Simulation summary

Rb2SeS2 in Cmc21 | r2SCAN+rVV10 | energy above hull 0.0 meV/atom | cohesive energy 3.08 eV/atom | density 3.46 g/cm³